Calculated properties

- Zr4NbC5 (space group I4/mmm): DFT (r2SCAN) interband ε2 (0.5 eV) 11, interband ε2 (0.75 eV) 12, interband ε2 (1 eV) 12, interband ε2 (1.25 eV) 12, interband ε2 (1.5 eV) 14, interband ε2 (2 eV) 15